Computed values

crystal; symmetry; functional; electric field gradient V_zz at Ga [×10²¹ V/m²]; Ga quadrupolar asymmetry parameter η_Q; size of the Ga NMR quadrupolar coupling C_Q [MHz]; Ga NQR frequency ν_NQR (highest line) [MHz]
Au3 Ga1 Zr2; Fmmm; r2SCAN; 9.47; 0.13; 39.2; 19.6